DFT results

| Formula | Symmetry | Method | Result |
|---|---|---|---|
| K3Sc2PaTe6 | C2/m | r²SCAN+rVV10 | energy above hull (E_hull) 19 meV per atom; cohesive energy E_c 4.12 eV/atom; DOS at the Fermi level 0.55 per eV per atom; γ_band 15.6 mJ/(mol K²); density ρ 5.00 g/cc; formation energy with SOC -1.350 eV/atom |
| Ta2Co3Ru3 | Pmmm | r2SCAN | energy above hull (E_hull) 101 meV per atom; cohesive energy E_c 6.28 eV/atom; DOS at the Fermi level 0.83 per eV per atom; γ_band 15.68 mJ/(mol K²); density ρ 12.97 g/cc; formation energy with SOC -0.156 eV/atom |
| Sr2Cu3In | Fmmm | r2SCAN | energy above hull (E_hull) 114 meV per atom; cohesive energy E_c 3.06 eV/atom; DOS at the Fermi level 0.58 per eV per atom; γ_band 8.16 mJ/(mol K²); density ρ 5.33 g/cc |
| Sc4Co3Pd | P4/mmm | r2SCAN | energy above hull (E_hull) 15 meV per atom; cohesive energy E_c 4.75 eV/atom; DOS at the Fermi level 0.36 per eV per atom; γ_band 6.72 mJ/(mol K²); density ρ 5.92 g/cc |
| Zr4PdZn3 | P4/mmm | r2SCAN | energy above hull (E_hull) 34 meV per atom; cohesive energy E_c 4.29 eV/atom; DOS at the Fermi level 0.49 per eV per atom; γ_band 9.36 mJ/(mol K²); density ρ 7.54 g/cc |
| ZnCrSnS4 | Imma | r2SCAN | energy above hull (E_hull) 99 meV per atom; cohesive energy E_c 3.61 eV/atom; DOS at the Fermi level 0.40 per eV per atom; γ_band 6.58 mJ/(mol K²); density ρ 4.33 g/cc; formation energy with SOC -0.749 eV/atom |
| Y2Ni2Cu3 | C2/m | r2SCAN | energy above hull (E_hull) 63 meV per atom; cohesive energy E_c 4.40 eV/atom; DOS at the Fermi level 0.52 per eV per atom; γ_band 8.54 mJ/(mol K²); density ρ 7.17 g/cc |
| Ti12MoSn3 | Pmmm | r2SCAN | energy above hull (E_hull) 27 meV per atom; cohesive energy E_c 4.72 eV/atom; DOS at the Fermi level 0.72 per eV per atom; γ_band 27.2 mJ/(mol K²); density ρ 6.01 g/cc; formation energy with SOC -0.248 eV/atom |
| LaAgGa5 | P4/mmm | r2SCAN | energy above hull (E_hull) 167 meV per atom; cohesive energy E_c 3.26 eV/atom; DOS at the Fermi level 0.40 per eV per atom; γ_band 6.65 mJ/(mol K²); density ρ 6.80 g/cc |
| BiIn2S4 | Imma | r²SCAN+rVV10 | energy above hull (E_hull) 120 meV per atom; cohesive energy E_c 3.42 eV/atom; DOS at the Fermi level 0.25 per eV per atom; γ_band 4.06 mJ/(mol K²); density ρ 5.25 g/cc; formation energy with SOC -0.497 eV/atom |
| Na2YMnSe4 | P2/m | r2SCAN | energy above hull (E_hull) 47 meV per atom; cohesive energy E_c 3.91 eV/atom; DOS at the Fermi level 0.22 per eV per atom; γ_band 4.24 mJ/(mol K²); density ρ 4.44 g/cc |
| Y3NbN4 | Cmmm | r2SCAN | energy above hull (E_hull) 72 meV per atom; cohesive energy E_c 6.48 eV/atom; DOS at the Fermi level 0.23 per eV per atom; γ_band 4.40 mJ/(mol K²); density ρ 6.48 g/cc |
| MgCo2RhC | P4/mmm | r2SCAN | energy above hull (E_hull) 101 meV per atom; cohesive energy E_c 4.93 eV/atom; DOS at the Fermi level 0.36 per eV per atom; γ_band 4.20 mJ/(mol K²); density ρ 7.29 g/cc |
| Ti5As3 | P63/mcm | r2SCAN | energy above hull (E_hull) 38 meV per atom; cohesive energy E_c 4.97 eV/atom; DOS at the Fermi level 0.66 per eV per atom; γ_band 12.48 mJ/(mol K²); density ρ 6.07 g/cc |
| V4WMn | P2/m | r2SCAN | energy above hull (E_hull) 44 meV per atom; cohesive energy E_c 5.04 eV/atom; DOS at the Fermi level 0.83 per eV per atom; γ_band 11.76 mJ/(mol K²); density ρ 9.01 g/cc; formation energy with SOC -0.058 eV/atom |
| Pd8In2Bi | P4/mmm | r2SCAN | energy above hull (E_hull) 13 meV per atom; cohesive energy E_c 4.06 eV/atom; DOS at the Fermi level 0.25 per eV per atom; γ_band 6.4 mJ/(mol K²); density ρ 11.32 g/cc; formation energy with SOC -0.413 eV/atom |